Simulation summary

Ag8Fe [I4/mmm] / PBEsol (remark: not the ground state) / net moment 2.96 μB per formula unit
Rb5Ti4O6F9 [P63/mmc] / HSE06 / magnetic moment 0.00 μB per formula unit
CePtAl2 [Cmcm] / r2SCAN / magnetic moment 0.00 μB per formula unit
Zr3Se4 [Cmmm] / PBEsol / magnetic moment 0.00 μB/formula unit